When Au3Ti (P4/mmm, tetragonal) is calculated with PBEsol+DMFT, the maximum dynamically screened moment of a d shell in the paramagnetic state is 0.435 μ_B, the max. d-shell μ_inst is 1.688 μ_B and the quasiparticle mass renormalization is 1.353.
When Fe5Si (Cmmm, orthorhombic) is calculated with PBEsol+DMFT, the maximum dynamically screened moment of a d shell in the paramagnetic state is 1.957 μ_B and the max. d-shell μ_inst is 2.392 μ_B.
When Ta2NbZrSi2 (P4mm, tetragonal) is calculated with PBEsol+DMFT, the maximum dynamically screened moment of a d shell in the paramagnetic state is 0.041 μ_B, the max. d-shell μ_inst is 1.732 μ_B and the quasiparticle mass renormalization is 1.040.
We ran PBEsol+DMFT on Ga2NbMg (P4/mmm, tetragonal) and found that its maximum dynamically screened moment of a d shell in the paramagnetic state is 0.138 μ_B, its max. d-shell μ_inst is 1.724 μ_B and its quasiparticle mass renormalization is 1.099.
We ran PBEsol+DMFT on the (10-10) surface plane of NiHf6Se2 (P-62m, hexagonal) (6.3 Å thin film) and found that its maximum dynamically screened moment of a d shell in the paramagnetic state is 0.064 μ_B, its max. d-shell μ_inst is 1.086 μ_B and its quasiparticle mass renormalization is 1.019.
When HfZrMo2Ge2 (I4mm) is calculated with PBEsol+DMFT, the maximum dynamically screened moment of a d shell in the paramagnetic state is 0.125 μ_B, the max. d-shell μ_inst is 1.717 μ_B and the quasiparticle mass renormalization is 1.067.
When GaPd5Mn (P4/mmm, tetragonal) is calculated with PBEsol+DMFT, the maximum dynamically screened moment of a d shell in the paramagnetic state is 4.098 μ_B and the max. d-shell μ_inst is 4.184 μ_B.
When a neutral missing cobalt atom (v(Co)) (next to 10 Co and 2 Pt) in PtCo8 (I4/mmm, tetragonal) (27-site supercell) is calculated with PBEsol+DMFT, the maximum dynamically screened moment of a d shell in the paramagnetic state is 1.215 μ_B and the max. d-shell μ_inst is 1.754 μ_B.
When HfNb2Se6 (C2/m) is calculated with PBEsol+DMFT, the maximum dynamically screened moment of a d shell in the paramagnetic state is 0.226 μ_B, the max. d-shell μ_inst is 1.712 μ_B and the quasiparticle mass renormalization is 1.146.
When VYOSe2 (C2/m, monoclinic) is calculated with PBEsol+DMFT, the maximum dynamically screened moment of a d shell in the paramagnetic state is 2.197 μ_B and the max. d-shell μ_inst is 2.497 μ_B.
We ran PBEsol+DMFT on Cr2FeS4 (C2/m, monoclinic) (at p = 3 GPa) and found that its maximum dynamically screened moment of a d shell in the paramagnetic state is 0.695 μ_B, its max. d-shell μ_inst is 2.084 μ_B and its quasiparticle mass renormalization is 1.724.
We ran PBEsol+DMFT on Ni4N (Pm-3m, cubic) and found that its maximum dynamically screened moment of a d shell in the paramagnetic state is 0.792 μ_B and its max. d-shell μ_inst is 1.070 μ_B.